First-principles data

MgNb2O6 in C2/m, no. 12 / MACE-MPA-0 (machine-learned potential) / unit cell volume (18 atoms): 233.8 Å³ / volume per atom: 12.99 Å³
YIn2Ga2Sb5 in Immm, no. 71 / MACE-MPA-0 (machine-learned potential) / unit cell volume (20 atoms): 548.3 Å³
Sb2OSe2 in P4/nmm / vdW-DF-cx / unit cell volume: 219.4 Å³ / number of atoms in the cell: 10 / volume per atom: 21.94 Å³
UReB4 in Cmmm, no. 65 / r²SCAN / unit cell volume: 244.2 Å³ / number of atoms in the cell: 24
AlBa2NbO6 in P4/mmm, no. 123 / MACE-MPA-0 (machine-learned potential) / unit cell volume: 134.2 Å³ / number of atoms in the cell: 10 / volume per atom: 13.42 Å³
Tl4La3CeS8 in R-3m, no. 166 / r2SCAN+rVV10 / unit cell volume (hexagonal axes, Z = 3): 1376 Å³
NiTe2 in Pa-3, no. 205 / r²SCAN / unit cell volume: 270.8 Å³ / number of formula units Z: 4
TiP2S6 in Fdd2, no. 43 / r²SCAN / unit cell volume: 1896 Å³ / number of formula units Z: 8 / volume per atom: 26.34 Å³
Li5Fe2O7 in P-1, no. 2 / r2SCAN+U / unit cell volume: 233.8 Å³ / number of atoms in the cell: 28
Y2CBi in R-3m / r²SCAN / unit cell volume (hexagonal axes): 273.7 Å³ / number of atoms in the cell: 12 / volume per atom: 22.81 Å³
Cs2LiIrCl6 in P-3m1, no. 164 / PBEsol / unit cell volume (10 atoms): 265.1 Å³
ZrNb2WS8 in P3m1 / rVV10 / unit cell volume: 244.9 Å³ / number of atoms in the cell: 12
HfRhPb in Pnma, no. 62 / HISS / unit cell volume (12 atoms): 238.2 Å³
AuSbF6 in R-3, no. 148 / PBEsol / unit cell volume (hexagonal axes): 414.0 Å³ / number of formula units Z: 3 / volume per atom: 17.25 Å³
SnGeC14 in P-4m2, no. 115 / GFN1-xTB (tight binding) / unit cell volume: 116.9 Å³ / number of formula units Z: 1
TiCo2Be in Fm-3m, no. 225 / r²SCAN / unit cell volume (16 atoms): 170.2 Å³ / volume per atom: 10.64 Å³